crystal	method	calculated band gap Eg of antimonene [eV]	calculated band gap Eg of WTe2 [eV]
2D heterostructure WTe2/antimonene	HSE06 with r2SCAN's spin-orbit shift	1.47	1.14